DFT results

Crystal & Space group & Method & Result \\
\hline
CuIrPdS$_4$ & Imma, no. 74 & r2SCAN & elastic stiffness constant C$_{44}$ 50.8 GPa; elastic stiffness constant C$_{55}$ 48.8 GPa; elastic stiffness constant C$_{66}$ 43.5 GPa \\
La$_6$OP$_3$S$_2$ & C2/m, no. 12 & r²SCAN+rVV10 & elastic stiffness constant C$_{44}$ 73.4 GPa; elastic stiffness constant C$_{55}$ 39.8 GPa; elastic stiffness constant C$_{66}$ 37.5 GPa; elastic stiffness constant C$_{15}$ 19.7 GPa; elastic stiffness constant C$_{25}$ -7.9 GPa; elastic stiffness constant C$_{35}$ -6.0 GPa \\
BrGdO & P4/nmm, no. 129 & r²SCAN+rVV10 & elastic stiffness constant C$_{11}$ 148 GPa; elastic stiffness constant C$_{12}$ 40.2 GPa; elastic stiffness constant C$_{13}$ 24.3 GPa; elastic stiffness constant C$_{33}$ 24.9 GPa; elastic stiffness constant C$_{44}$ 23.8 GPa; elastic stiffness constant C$_{66}$ 56.0 GPa \\
6H-AlCaSi & - & r2SCAN & elastic stiffness constant C$_{11}$ 154 GPa; elastic stiffness constant C$_{12}$ 61.6 GPa; elastic stiffness constant C$_{13}$ 21.0 GPa; elastic stiffness constant C$_{33}$ 74.6 GPa; elastic stiffness constant C$_{44}$ 40.7 GPa \\
β-C$_2$O$_4$Rb$_2$ & - & r2SCAN & elastic stiffness constant C$_{11}$ 71.4 GPa; elastic stiffness constant C$_{12}$ 27.8 GPa; elastic stiffness constant C$_{13}$ 16.1 GPa; elastic stiffness constant C$_{22}$ 60.1 GPa; elastic stiffness constant C$_{23}$ 16.3 GPa; elastic stiffness constant C$_{33}$ 46.8 GPa \\
VFeRhIr & I-4m2 & r2SCAN & elastic stiffness constant C$_{11}$ 341 GPa; elastic stiffness constant C$_{12}$ 167 GPa; elastic stiffness constant C$_{13}$ 202 GPa; elastic stiffness constant C$_{33}$ 359 GPa; elastic stiffness constant C$_{44}$ 163 GPa; elastic stiffness constant C$_{66}$ 177 GPa \\
Ca$_4$InSn$_2$ & R-3m, no. 166 & r2SCAN & elastic stiffness constant C$_{11}$ 65.7 GPa; elastic stiffness constant C$_{12}$ 24.1 GPa; elastic stiffness constant C$_{13}$ 16.4 GPa; elastic stiffness constant C$_{33}$ 66.0 GPa; elastic stiffness constant C$_{44}$ 21.3 GPa; elastic stiffness constant C$_{14}$ -3.6 GPa \\
omeiite (As$_2$Os) & - & r2SCAN & elastic stiffness constant C$_{11}$ 357 GPa; elastic stiffness constant C$_{12}$ 113 GPa; elastic stiffness constant C$_{13}$ 118 GPa; elastic stiffness constant C$_{22}$ 450 GPa; elastic stiffness constant C$_{23}$ 48.0 GPa; elastic stiffness constant C$_{33}$ 289 GPa \\
anti-Ruddlesden-Popper Ca$_4$OSb$_2$ & - & r²SCAN+rVV10 & elastic stiffness constant C$_{11}$ 116 GPa; elastic stiffness constant C$_{12}$ 26.5 GPa; elastic stiffness constant C$_{13}$ 29.0 GPa; elastic stiffness constant C$_{33}$ 99.2 GPa; elastic stiffness constant C$_{44}$ 32.0 GPa; elastic stiffness constant C$_{66}$ 46.7 GPa \\
BaVOF5 & Pbcm & r2SCAN & elastic stiffness constant C$_{11}$ 52.4 GPa; elastic stiffness constant C$_{12}$ 15.5 GPa; elastic stiffness constant C$_{13}$ 18.5 GPa; elastic stiffness constant C$_{22}$ 51.8 GPa; elastic stiffness constant C$_{23}$ 28.1 GPa; elastic stiffness constant C$_{33}$ 77.4 GPa \\
Co$_7$W & Fm-3m, no. 225 & r2SCAN & elastic stiffness constant C$_{11}$ 285 GPa; elastic stiffness constant C$_{12}$ 213 GPa; elastic stiffness constant C$_{44}$ 158 GPa \\
AgCrSe2 & R3m & r2SCAN & elastic stiffness constant C$_{11}$ 106 GPa; elastic stiffness constant C$_{12}$ 39.4 GPa; elastic stiffness constant C$_{13}$ 53.7 GPa; elastic stiffness constant C$_{33}$ 144 GPa; elastic stiffness constant C$_{44}$ 17.4 GPa; elastic stiffness constant C$_{14}$ -3.8 GPa \\